{"formula": "CsPrS2", "sg": "R-3m", "case": "N on S's site, in the growth that favours it most", "xc": "r2SCAN+rVV10 with HSE06 band edges", "remark": "further charges may be stable", "defect formation energy at mid-gap [eV]": 1.60}
{"formula": "CaTi2O4-type Al₂MgO₄", "case": "Be_Al, in the growth that favours it most", "xc": "r2SCAN with HSE06 band edges", "remark": "further charges may be stable", "defect formation energy at mid-gap [eV]": 1.11}
{"formula": "β-As2Te3", "sg": "R-3m", "case": "As vacancy, in the growth that favours it most", "xc": "r2SCAN+rVV10 with HSE06 band edges", "defect formation energy at mid-gap [eV]": -0.08}
{"formula": "monoclinic CuAgO₂", "sg": "C2/m, #12", "case": "Cl_O, in equilibrium with the phases into which the crystal would decompose", "xc": "r2SCAN with HSE06 band edges", "remark": "further charges may be stable", "defect formation energy at mid-gap [eV]": 1.62}
{"formula": "orthorhombic Ga₄LaNaS₈", "sg": "Fddd, #70", "case": "La_Na, in the growth that favours it most", "xc": "r2SCAN with HSE06 band edges", "remark": "further charges may be stable", "defect formation energy at mid-gap [eV]": -0.31}
{"formula": "orthorhombic ZnCd₂S₃", "sg": "Imm2, #44", "case": "Va_S, site 2b at 0 0.5 0.72, in the growth that favours it most", "xc": "r2SCAN with HSE06 band edges", "remark": "further charges may be stable", "defect formation energy at mid-gap [eV]": 1.20}
{"formula": "monoclinic ScYRb₂Te₄", "sg": "P2/m, #10", "case": "Mg_Y, in the growth that favours it most", "xc": "r2SCAN+rVV10 with HSE06 band edges", "remark": "further charges may be stable", "defect formation energy at mid-gap [eV]": 0.17}
{"formula": "CdSiSb2", "sg": "I-42d", "case": "Cd vacancy, in the growth that favours it most", "xc": "r2SCAN+rVV10 with HSE06 band edges", "defect formation energy at mid-gap [eV]": 0.69}
{"formula": "tetragonal ordered ZnTe₀.₂Se₀.₈", "sg": "I-4m2, #119", "case": "Pr_Zn, site 4e at 0 0 0.4, in the growth that favours it most", "xc": "r2SCAN with HSE06 band edges", "defect formation energy at mid-gap [eV]": 1.44}
{"formula": "triclinic AgBi₃O₁₀P₂", "sg": "P1, #1", "case": "Agᵢ, in equilibrium with the phases into which the crystal would decompose", "xc": "r2SCAN with HSE06 band edges", "defect formation energy at mid-gap [eV]": 2.03}
{"formula": "monoclinic Au₂CsF₇", "sg": "C2/c, #15", "case": "O_F, site 4e at 0 0.68 0.25, in the growth that favours it most", "xc": "r2SCAN with HSE06 band edges", "remark": "further charges may be stable", "defect formation energy at mid-gap [eV]": 1.36}
{"formula": "Mg2Ge3O8", "sg": "C2/m", "case": "Mg on Ge's site, site 2a at 0 0 0, in the growth that favours it most", "xc": "r2SCAN with HSE06 band edges", "remark": "further charges may be stable", "defect formation energy at mid-gap [eV]": 2.16}
{"formula": "orthorhombic perovskite GaYO₃", "case": "Si_Ga, in the growth that favours it most", "xc": "r2SCAN with HSE06 band edges", "defect formation energy at mid-gap [eV]": 0.38}
{"formula": "tetragonal ordered Mg₀.₅Cd₀.₅Te", "sg": "P-4m2, #115", "case": "Cd_Mg, in the growth that favours it most", "xc": "r2SCAN+rVV10 with HSE06 band edges", "defect formation energy at mid-gap [eV]": 0.01}
{"formula": "monoclinic CdSiAsP", "sg": "Cc, #9", "case": "Al_Si, in the growth that favours it most", "xc": "r2SCAN with HSE06 band edges", "defect formation energy at mid-gap [eV]": 0.15}
{"formula": "orthorhombic AlLa₃O₆", "sg": "Cmc2₁, #36", "case": "Si_Al, in the growth that favours it most", "xc": "r2SCAN with HSE06 band edges", "remark": "further charges may be stable", "defect formation energy at mid-gap [eV]": -1.19}
{"formula": "SrSn2Cl6·5H2O", "sg": "C2/c", "case": "Sn on Sr's site, in equilibrium with the phases into which the crystal would decompose", "xc": "r2SCAN+rVV10 with HSE06 band edges", "remark": "further charges may be stable", "defect formation energy at mid-gap [eV]": 0.52}
{"formula": "monoclinic CdCu₂GeTeSe₃", "sg": "Cm, #8", "case": "N_Te, in the growth that favours it most", "xc": "r2SCAN+rVV10 with HSE06 band edges", "defect formation energy at mid-gap [eV]": 2.57}
{"formula": "α-BeO", "case": "Cl_O, in the growth that favours it most", "xc": "r2SCAN with HSE06 band edges", "defect formation energy at mid-gap [eV]": 2.86}
{"formula": "monoclinic YBS₃O₁₂", "sg": "C2/c, #15", "case": "Oᵢ, in the growth that favours it most", "xc": "r2SCAN with HSE06 band edges", "defect formation energy at mid-gap [eV]": 3.59}
{"formula": "tetragonal LiCa₂C₃H", "sg": "P4/mbm, #127", "case": "P_C, site 4g at 0.36 0.86 0, in the growth that favours it most", "xc": "r2SCAN with HSE06 band edges", "defect formation energy at mid-gap [eV]": 2.16}
{"formula": "tetragonal AlInCu₂S₄", "sg": "I-42m, #121", "case": "Cu_In, in the growth that favours it most", "xc": "r2SCAN with HSE06 band edges", "defect formation energy at mid-gap [eV]": 0.26}
{"formula": "InSiO3", "sg": "P-31m", "case": "Si vacancy, in the growth that favours it most", "xc": "r2SCAN with HSE06 band edges", "remark": "further charges may be stable", "defect formation energy at mid-gap [eV]": 10.35}
{"formula": "trigonal SrAs₂O₆", "sg": "P-31m, #162", "case": "Asᵢ, in the growth that favours it most", "xc": "r2SCAN with HSE06 band edges", "defect formation energy at mid-gap [eV]": 4.01}
{"formula": "rhombohedral ordered Ga₀.₅Al₁.₅O₃", "sg": "R-3, #148", "case": "Va_Ga, in the growth that favours it most", "xc": "r2SCAN with HSE06 band edges", "remark": "further charges may be stable", "defect formation energy at mid-gap [eV]": 2.15}
{"formula": "tetragonal ZnHgMg₂S₄", "sg": "I-42m, #121", "case": "Zn_Hg, in the growth that favours it most", "xc": "r2SCAN with HSE06 band edges", "defect formation energy at mid-gap [eV]": 0.09}
{"formula": "triclinic Y₂MoO₁₂Se₃", "sg": "P-1, #2", "case": "Hᵢ, in the growth that favours it most", "xc": "r2SCAN with HSE06 band edges", "defect formation energy at mid-gap [eV]": 0.69}
{"formula": "SrMg3TiN4", "sg": "I41/a", "case": "C on N's site, site 16f at 0.08 0.08 0.69, in the growth that favours it most", "xc": "r2SCAN with HSE06 band edges", "defect formation energy at mid-gap [eV]": 1.52}
{"formula": "zincblende Ge₀.₅Si₀.₅", "case": "Va_Ge, in the growth that favours it most", "xc": "r2SCAN with HSE06 band edges", "defect formation energy at mid-gap [eV]": 3.18}
{"formula": "orthorhombic CuCsS₄", "sg": "P2₁2₁2₁, #19", "case": "Cl_S, site 4a at 0.18 0.9 0.1, in the growth that favours it most", "xc": "r2SCAN+rVV10 with HSE06 band edges", "defect formation energy at mid-gap [eV]": 1.36}
{"formula": "orthorhombic Mo₃Sc₂O₁₂", "case": "Scᵢ, in the growth that favours it most", "xc": "r2SCAN with HSE06 band edges", "remark": "further charges may be stable", "defect formation energy at mid-gap [eV]": 0.09}
{"formula": "monoclinic RbBSe₃", "sg": "P2₁/c, #14", "case": "As_Se, site 4e at 0.44 0.68 0.68, in the growth that favours it most", "xc": "r2SCAN+rVV10 with HSE06 band edges", "defect formation energy at mid-gap [eV]": 0.55}